Simulation summary

We ran Boltzmann equation in r2SCAN+U, with Ca's mass set to 137 on CaVO$_2$ (space group No. 166) (temperature: 300, mass of: Ca, mass: 137.0) (remark: without scattering by spins) and found that its orientation-averaged phonon thermal conductivity at 300 K from the Boltzmann transport equation using r²SCAN+U and a modified mass for one element is 18.65 W/(m·K), its lattice thermal conductivity along the most conductive direction at 300 K from the Boltzmann transport equation (r2SCAN+U, atomic mass of one element changed) is 19.90 W/(m·K), its r2SCAN+U BTE phonon thermal conductivity κ$_{ph}$ in the direction of poorest heat conduction at 300 K, with one element's atomic mass changed is 16.13 W/(m·K), its lattice thermal conductivity anisotropy ratio κ$_{max}$/κ$_{min}$ at 300 K (BTE, r2SCAN+U, one element's mass changed) is 1.23, its mean lattice thermal conductivity κ$_l$ at 300 K with all elements monoisotopic and one assigned a different mass (Boltzmann transport, r2SCAN with a Hubbard U) is 19.56 W/(m·K) and its a-axis phonon thermal conductivity κ$_{ph}$ at T = 300 K (Boltzmann transport, r2SCAN with Hubbard U, one element's mass artificially changed) is 19.90 W/(m·K).